With r²SCAN+rVV10, we obtain for Cl7Cs2Pu2 in Cmmm a states at Fermi level with spin-orbit coupling of 0.83 per eV per atom.
With r²SCAN+rVV10, we obtain for YbSiTe3 in R-3 a states at Fermi level with spin-orbit coupling of 0.92 per eV per atom.
Calculations on AuCaSnZn2 in I4mm with r2SCAN yield a states at Fermi level with spin-orbit coupling of 0.38 per eV per atom.
Calculations on I2ORu in Immm with r²SCAN+rVV10 yield a states at Fermi level with spin-orbit coupling of 0.07 per eV per atom.
Calculations on S2SeTeY4 in P2/m with r2SCAN yield a states at Fermi level with spin-orbit coupling of 0.30 per eV per atom.
With r²SCAN+rVV10, we obtain for PSe2Sn3 in I4/mmm a states at Fermi level with spin-orbit coupling of 0.35 per eV per atom.
With r²SCAN+rVV10, we obtain for Bi2Ca2Pd in C2/m a states at Fermi level with spin-orbit coupling of 0.41 per eV per atom.
Calculations on BiLa6Sn2Te3 in C2/m with r²SCAN+rVV10 yield a states at Fermi level with spin-orbit coupling of 0.25 per eV per atom.
Calculations on V2AuGa in P4/nmm with r2SCAN yield a states at Fermi level with spin-orbit coupling of 0.77 per eV per atom.
Calculations on Au2F8Ru in P-1 with r²SCAN+rVV10 yield a states at Fermi level with spin-orbit coupling of 0.16 per eV per atom.
With r2SCAN, we obtain for Hf2CP in R-3m a states at Fermi level with spin-orbit coupling of 0.29 per eV per atom and a cohesive energy with spin-orbit coupling of 6.96 eV/atom.
Calculations on MoTa3Zr2 in R-3m with r2SCAN yield a states at Fermi level with spin-orbit coupling of 1.21 per eV per atom.